DFT results

1. AlCu4Zr (F-43m): PBEsol conventional cell volume 325.8 Å³, number of atoms in the cell 24
2. Cu2Ga5Ti (I4/mmm): r2SCAN unit cell volume 229.6 Å³, number of formula units Z 2
3. Mn3Nb5 (P4/mmm): SCAN+rVV10 unit-cell volume (Z = 1) 120.7 Å³, volume per atom 15.09 Å³
4. Mg11Pt8Y17 (Pmmm): r2SCAN unit cell volume (36 atoms) 906.8 Å³